SevenNet-0+D3(BJ) (machine-learned potential) predicts that PbZrF6 [Cmme] has a cell volume of 463.9 Å³ and a number of formula units Z of 4.